Computed values

Calculations on BaNd2ZnO5 (I4/mcm, No. 140) with r²SCAN yield a Ba phonon band center of 100 cm-1, a Nd phonon band center of 145 cm-1, a Zn phonon band center of 206 cm-1 and an O phonon band center of 350 cm-1.